Simulation summary

| compound | symmetry | method | result |
|---|---|---|---|
| SrMg7Hg8O16 | C2/m | B3LYP | unit cell volume 935.0 Å³; number of formula units Z 2 |
| SnGe3 | R3m | GFN1-xTB (tight binding) | unit cell volume (hexagonal axes) 314.2 Å³; number of formula units Z 3 |
| Al2Cu2IrPtTi2 | P-4m2, tetragonal | SCAN | unit cell volume (Z = 1) 110.2 Å³ |
| Zn3Cd2S4Se | R3m, rhombohedral | Stillinger-Weber (force field) | unit-cell volume (hexagonal axes) 668.1 Å³; number of atoms in the cell 30 |
| MgPbSe2 | R-3m, rhombohedral | PBEsol | unit cell volume (hexagonal axes) 292.1 Å³; number of formula units Z 3; volume per atom 24.34 Å³ |
| SrBiO3 | C2/m | r2SCAN | volume of the unit cell 313.8 Å³; number of formula units Z 4 |
| Mn2Sr3O8 | R-3m, rhombohedral | PET-OMat-S (machine-learned potential) | unit cell volume (hexagonal axes, Z = 3) 555.1 Å³ |
| Cd3MgS2Te2 | Pmm2 | PET-OMat-S+D3(BJ) (machine-learned potential) | unit-cell volume 231.6 Å³; number of atoms in the cell 8 |
| Os2ThO6 | P21/m, monoclinic | r2SCAN | cell volume (Z = 2) 221.4 Å³ |
| WN | P63mc, hexagonal | PET-OMAD-S (machine-learned potential) | cell volume 45.97 Å³; number of formula units Z 2; volume per atom 11.49 Å³ |
| TiCu4S4 | I-42m, tetragonal | PBE | volume of the conventional unit cell (Z = 2) 316.4 Å³ |
| PdSe | P42/mbc, tetragonal | RPBE | unit cell volume (Z = 24) 1015 Å³; volume per atom 21.15 Å³ |